Calculated properties

compound  symmetry  method  extinction ratio of the wire grid at 365 nm [dB]  wire grid polarizer transmission (365 nm) [%]
Bi$_2$HgO$_4$  C2/m  Meep, on r2SCAN with the gap of HSE06  1.0  96